Calculated properties

When Fe substituting for Ga in ordered In0.5Ga0.5N [Pmc21] is calculated with r2SCAN with HSE06 band edges, the 0–0 transition energy for electron capture starting from charge state +1 is 1.04 eV, the relaxation energy for electron capture in charge state +1 is 0.42 eV, the mean phonon energy ħω for electron capture at q = +1 is 74 meV and the peak photon energy emitted if electron capture by the +1 charge state is radiative is 0.62 eV.

We ran r2SCAN with HSE06 band edges on Al on the P site in Sr3Al2P4 [C2/c] (site (0.12, 0.32, 0.02), multiplicity 8, Wyckoff letter f) and found that its zero-phonon transition energy for hole capture by the q = -1 defect is 1.08 eV, its relaxation energy for hole capture in charge state -1 is 0.35 eV, its mean phonon energy ħω for hole capture at q = -1 is 31 meV, its lower limit of the Huang-Rhys parameter for hole capture at q = -1 is 11.3, its classical barrier height Eb for nonradiative h⁺ capture at q = -1 is 0.38 eV and its peak emission energy Eem for hole capture at charge -1 (if radiative) is 0.73 eV.

We ran r2SCAN with HSE06 band edges on N substituting for O in Ge(SO3)2 [P21/c] (4e site (0.28, 0.17, 0.97)) and found that its 0–0 transition energy for electron capture starting from charge state 0 is 2.06 eV, its relaxation energy for electron capture in charge state 0 is 1.31 eV, its mean phonon energy ħω for electron capture at q = 0 is 91 meV, its lower limit on the Huang–Rhys factor for electron capture by a center of charge 0 is 14.4 and its classical ΔEb for nonradiative electron capture at charge 0 is 0.11 eV.

We ran r2SCAN with HSE06 band edges on C on P's site in MnP4 [Cc] (site 4a at 0.29 0.06 0.52) and found that its zero-phonon transition energy for hole capture by the q = -1 defect is 1.03 eV, its relaxation energy for hole capture in charge state -1 is 0.14 eV, its mean phonon energy ħω for hole capture at q = -1 is 49 meV, its lower limit of the Huang-Rhys parameter for hole capture at q = -1 is 3.0, its classical barrier height Eb for nonradiative h⁺ capture at q = -1 is 1.37 eV and its peak emission energy Eem for hole capture at charge -1 (if radiative) is 0.89 eV.

We ran DD-RSH-CAM on Se on the Cd site in ordered CdTe0.875Se0.125 [F-43m] (16e site (0.13, 0.13, 0.13)) (remark: further charges may be stable) and found that its 0–0 transition energy for electron capture starting from charge state +1 is 1.32 eV, its relaxation energy for electron capture in charge state +1 is 0.51 eV, its mean phonon energy ħω for electron capture at q = +1 is 17 meV, its lower limit on the Huang–Rhys factor for electron capture by a center of charge +1 is 29.3, its classical ΔEb for nonradiative electron capture at charge +1 is 0.32 eV and its peak photon energy emitted if electron capture by the +1 charge state is radiative is 0.81 eV.

When a F-site vacancy in cubic KY3F10 (48h site at (0, 0.17, 0.17)) is calculated with r2SCAN with HSE06 band edges (remark: further charges may be stable), the zero-phonon transition energy for hole capture by the q = 0 defect is 7.33 eV, the relaxation energy for hole capture in charge state 0 is 1.87 eV, the mean phonon energy ħω for hole capture at q = 0 is 38 meV, the lower limit of the Huang-Rhys parameter for hole capture at q = 0 is 48.7, the classical barrier height Eb for nonradiative h⁺ capture at q = 0 is 4.00 eV and the peak emission energy Eem for hole capture at charge 0 (if radiative) is 5.47 eV.

We ran r2SCAN+rVV10 with HSE06 band edges on F substituting for Te in MgInAlTe4 [I-4] (remark: further charges may be stable) and found that its 0–0 transition energy for electron capture starting from charge state +1 is 1.12 eV and its classical ΔEb for nonradiative electron capture at charge +1 is 0.01 eV.

We ran r2SCAN+rVV10 with HSE06 band edges on a S-site vacancy in HfSnS3 [Pnma] (Wyck. 4c, x/a = 0.27, y/b = 0.25, z/c = 0.22) (remark: further charges may be stable) and found that its zero-phonon transition energy for hole capture by the q = 0 defect is 0.95 eV, its relaxation energy for hole capture in charge state 0 is 0.29 eV, its mean phonon energy ħω for hole capture at q = 0 is 21 meV, its lower limit of the Huang-Rhys parameter for hole capture at q = 0 is 13.8, its classical barrier height Eb for nonradiative h⁺ capture at q = 0 is 0.38 eV and its peak emission energy Eem for hole capture at charge 0 (if radiative) is 0.66 eV.